First-principles data

triclinic BHKO9P2V (#2)
functional: r²SCAN+U
C44: 47.9 GPa
C55: 44.0 GPa
C66: 46.4 GPa
C14: -9.9 GPa
C15: 0.0 GPa
C16: -0.7 GPa

monoclinic Y2MgCo2 intermetallic (#15)
functional: r2SCAN
Bader partial charge averaged over Y sites: 1.44 e
Bader partial charge averaged over Mg sites: 1.20 e
Bader partial charge averaged over Co sites: -2.04 e

tetragonal HfMn2Ni9 intermetallic (#123)
functional: r2SCAN
C11: 270 GPa
C12: 145 GPa
C13: 147 GPa
C33: 260 GPa
C44: 126 GPa
C66: 128 GPa

orthorhombic SrLa3VO8 (strontium lanthanum vanadium oxide) (#63)
functional: r2SCAN
conduction-band effective mass: 5.20 m0